formula  space group  functional  remark  result
Zr6AuSn2  P-62m  DFT-PBEsol  -  net moment m per formula unit 0.00 μ_B
AsFe4Si3W4  P-43m, #215  DFT (r2SCAN)  -  magnetic moment per formula unit 0.00 μB
Ca7Pt3  P6_3mc, #186  DFT-PBE  -  magnetic moment per formula unit 0.00 μB
Mn2CuCd  F-43m  DFT (r2SCAN)  -  magnetic moment 0.11 μB/formula unit
KP2S6Sb  P2_1, #4  r2SCAN+rVV10  -  total magnetic moment per formula unit 0.00 μB
MgRb2S3  P-1, #2  r2SCAN+rVV10  -  total spin moment 0.00 μB/formula unit
Sr2RuSnO6  P4/mmm  DFT-PBE  another spin order may be lower  net moment per formula unit 1.89 μB
In4Pd2Sc  P4/mmm, #123  DFT (r2SCAN)  -  total spin moment 0.00 μB per formula unit
STe3Zn4  P-43m, #215  DFT (r2SCAN)  -  total spin moment 0.00 μB/formula unit
Fe3Ir  Pmmn, #59  DFT (r2SCAN)  -  total magnetic moment per formula unit 0.00 μB
Cd2CuIr4Mn  P4/mmm, #123  DFT (r2SCAN)  doubtful; another spin order may be lower  total spin moment 1.18 μB per formula unit
HMg2NaO9Si3  P-1, #2  DFT (r2SCAN)  -  net magnetic moment 0.00 μB per formula unit
FeLi2O2  P-3m1, #164  r2SCAN+rVV10  another spin order may be lower  magnetic moment 4.0 μB/formula unit
PaTc2Ti  Fm-3m, #225  DFT (r2SCAN)  -  total magnetic moment 0.00 μB/formula unit
elpasolite F6InK2Na  -  DFT (r2SCAN)  -  net magnetic moment 0.00 μB per formula unit
Cl3H4N  R3m, #160  r2SCAN+D4  -  net moment per formula unit 0.00 μB
F3FeNiO  Pmn2_1, #31  r2SCAN+U  -  total spin moment 0.00 μB/formula unit
Ce2PuRb2S6  C2/m, #12  r2SCAN+rVV10  -  magnetic moment 6.00 μB/formula unit
O12Ti3WY2  P2_1/c, #14  DFT (r2SCAN)  -  net moment 0.00 μB/formula unit
Ga4La5Sc4  I4/m, #87  DFT (r2SCAN)  -  magnetic moment per formula unit 5.75 μB
BSc5Te4  I4/m, #87  DFT (r2SCAN)  -  net moment m per formula unit 0.00 μ_B
CoFe5P3  Amm2, #38  DFT (r2SCAN)  -  net moment per formula unit 8.47 μB
AsClFe2  P4mm, #99  DFT (LDA)  another spin order may be lower  total magnetic moment 4.58 μB per formula unit
Gd2NiGa10  I4/mmm  PBE+U  -  net magnetic moment 0.00 μB per formula unit